DFT (r2SCAN) run on zirconium platinum silicide Zr2PtSi2 in C2/m finished: density of electronic states at ε_F = 0.46 per eV per atom
DFT (r2SCAN) run on zirconium niobium oxide ZrNbO4 in P2_1/c finished: density of electronic states at ε_F = 0.19 per eV per atom
DFT (r2SCAN) run on titanium nitride TiN in P6_3/mmc finished: density of electronic states at ε_F = 0.48 per eV per atom
DFT (r2SCAN) run on platinum aluminum silicide Pt3AlSi5 in C2/c finished: density of electronic states at ε_F = 0.15 per eV per atom